DFT results

* WN (Pm-3m), (100) surface, slab: large: learned potential, on a structure that it relaxed and DFT didn't O adsorption energy from a machine-learned potential (geometry optimized with that potential, not DFT) -0.69 eV